First-principles data

Ag3PS4 [Pmn21] | r2SCAN+D4 | conventional cell volume 335.3 Å³ | number of formula units Z 2 | volume per atom 20.96 Å³
Tl2SiF6 [Fm-3m] | DFT (PBE) | conventional cell volume (36 atoms) 651.5 Å³
orthorhombic Nb6PbO16 [Amm2] | DFT (PBEsol) | conventional cell volume (Z = 2) 593.0 Å³ | volume per atom 12.89 Å³
NbNi7 [Fm-3m] | SevenNet-0 (machine-learned potential) | conventional cell volume (32 atoms) 373.8 Å³
orthorhombic AlBSb2 [Pmma] | rev-vdW-DF2 | conventional cell volume (Z = 2) 206.5 Å³
tetragonal Pb2Ni [P42/mnm] | DFT (PBEsol) | conventional cell volume (Z = 2) 142.6 Å³ | volume per atom 23.77 Å³
orthorhombic Zn2Ni3Pt3 [Pmmm] | hybrid DFT (HSE06) | conventional cell volume 107.7 Å³ | number of atoms in the cell 8
YScBrCl2 [C2/m] | r2SCAN+rVV10 | conventional cell volume (Z = 4) 537.4 Å³
Zr2FeAl3 [Pmna] | DFT (PBE) | conventional cell volume (12 atoms) 202.1 Å³
rhombohedral Sc4SbAs3Se8Te4 [R3m] | PBE+D3(BJ) | conventional cell volume (hexagonal axes, Z = 3) 1475 Å³
monoclinic ScLaNaSbO6 [Pc] | hybrid DFT (HSE06) | conventional cell volume (Z = 2) 250.8 Å³
rhombohedral CdPbSSe [R3m] | rev-vdW-DF2 | conventional cell volume (hexagonal axes, 12 atoms) 296.6 Å³
Sn4PbSeTe4 [R3m] | DFT (PBEsol) | conventional cell volume (hexagonal axes) 915.6 Å³ | number of atoms in the cell 30
BiNbO4 [Cmmm] | vdW-DF-cx | conventional cell volume (12 atoms) 172.4 Å³
rhombohedral SrBaS2O8 [R-3] | DFT (PBEsol) | conventional cell volume (hexagonal axes) 518.0 Å³ | number of formula units Z 3
orthorhombic Ti4MgC2N3 [Immm] | DFT (r2SCAN) | conventional cell volume 195.8 Å³ | number of atoms in the cell 20 | volume per atom 9.790 Å³
trigonal IrRu2O6 [P-3m1] | hybrid DFT (HSE06) | conventional cell volume (Z = 1) 83.15 Å³
tetragonal Hg3Pb2S5 [I-4m2] | DFT (PBEsol) | conventional cell volume 575.1 Å³ | number of formula units Z 2
FePb2C6N6 [P-3] | r2SCAN+rVV10 | conventional cell volume 231.4 Å³ | number of formula units Z 1
hexagonal Zr2TeI2 [P-62c] | rev-vdW-DF2 | conventional cell volume (70 atoms) 2007 Å³
trigonal Bi5AsSe4Te5 [P3m1] | GFN1-xTB (tight binding) | conventional cell volume (Z = 1) 409.3 Å³ | volume per atom 27.29 Å³
orthorhombic InBPSb [Pmm2] | DFT (LDA) | conventional cell volume (Z = 1) 82.72 Å³
BaVO3 [Pm-3m] | WC | conventional cell volume 59.81 Å³ | number of formula units Z 1
hexagonal PtV2C [P63/mmc] | DFT (r2SCAN) | conventional cell volume 93.68 Å³ | number of atoms in the cell 8
hexagonal Mo3WN6 [P63/mcm] | DFT (r2SCAN) | conventional cell volume 214.2 Å³ | number of formula units Z 2
monoclinic Pb3Sn2Se6 [C2] | PET-MAD-S 1.6 (machine-learned potential) | conventional cell volume (22 atoms) 659.9 Å³ | volume per atom 30.00 Å³
monoclinic LuLaS2F2 [C2/m] | DFT (r2SCAN) | conventional cell volume 428.1 Å³ | number of atoms in the cell 24
InGa3As2Sb2 [P-4m2] | hybrid DFT (HSE06) | conventional cell volume (8 atoms) 217.7 Å³
tetragonal CuSbZr2O6 [P4/mmm] | SevenNet-0 (machine-learned potential) | conventional cell volume 139.3 Å³ | number of atoms in the cell 10
hexagonal zirconium(IV) nitride (Zr3N4) [P63/m] | DFT (r2SCAN) | conventional cell volume 238.3 Å³ | number of formula units Z 2
rhombohedral Ge6SiC [R3m] | DFT (LDA) | conventional cell volume (hexagonal axes, 24 atoms) 452.0 Å³
CuPt-ordered AlInP2 [R3m] | MS2 | conventional cell volume (hexagonal axes) 275.3 Å³ | number of formula units Z 3